Computed values

In₂PSb (Cm) was studied in r2SCAN meta-GGA, where its cell volume V equals 482.2 Å³ and its number of formula units Z equals 4.

CH₄N₂Se (Pmc2₁) was studied in rVV10, where its unit cell volume equals 377.0 Å³ and its number of atoms in the cell equals 32.

Within SG4, Pb₄Ir₂Pt₂C₃N (Fmmm) is found to have a unit cell volume (Z = 4) of 885.1 Å³.

Ca2IrZn3 (R-3m) was studied in r2SCAN meta-GGA, where its unit cell volume (hexagonal axes, 18 atoms) equals 330.8 Å³ and its volume per atom equals 18.38 Å³.

SrCu2F6 (C2/m) was studied in GGA-PBEsol, where its unit cell volume (18 atoms) equals 263.6 Å³.

HgZnSSe (R3m) was studied in DFT-LDA, where its conventional cell volume (hexagonal axes) equals 278.4 Å³ and its number of formula units Z equals 3.

Hf₃SnO₈ (P2/m) was studied in MACE-MPA-0 (machine-learned potential), where its volume of the unit cell equals 152.5 Å³ and its number of atoms in the cell equals 12.

ReTeS (F-43m) was studied in r2SCAN+rVV10, where its cell volume V (Z = 16) equals 1024 Å³.

RuNiGe₂ (Pmn2₁) was studied in GGA-PBE, where its cell volume V equals 117.4 Å³, its number of atoms in the cell equals 8 and its volume per atom equals 14.67 Å³.

monoclinic indium digermanate was studied in DFT-LDA, where its cell volume equals 279.0 Å³ and its number of atoms in the cell equals 22.

TaNbCo (Fmmm) was studied in GGA-PBEsol, where its cell volume equals 361.7 Å³ and its number of atoms in the cell equals 24.

CaBe2Ge2-type SrPt₂As₂ was studied in optB88-vdW, where its volume of the conventional unit cell (10 atoms) equals 210.0 Å³.